Computed values

PBEsol+DMFT predicts that Ti₄AlC₂O (P6̄m2) (on the lattice of Ti4GaC2O) has an electronic specific heat coefficient C_el/T of 8.928 mJ/(mol K²).
PBEsol+DMFT predicts that IrRhZnGa (F4̄3m) (-1.5% biaxial strain in the (110) plane) has an electronic specific heat coefficient C_el/T of 2.412 mJ/(mol K²).
PBEsol+DMFT predicts that Ni₃Cu (P4/mmm) has an electronic specific heat coefficient C_el/T of 63.80 mJ/(mol K²).
PBEsol+DMFT predicts that BaNbP₂ (R3̄m) has an electronic specific heat coefficient C_el/T of 8.636 mJ/(mol K²).
PBEsol+DMFT predicts that TaMoN (P4/nmm) has an electronic specific heat coefficient C_el/T of 1.779 mJ/(mol K²).
PBEsol+DMFT predicts that Co₅Ni₃ (Cmmm) (+1.5% uniaxial strain along [100]) has an electronic specific heat coefficient C_el/T of 165.36 mJ/(mol K²).
PBEsol+DMFT gives TiCrC (P4/nmm) an electronic specific heat coefficient C_el/T of 2.484 mJ/(mol K²).
PBEsol+DMFT gives CrMoPAs3 (Cm) an electronic specific heat coefficient C_el/T of 7.152 mJ/(mol K²).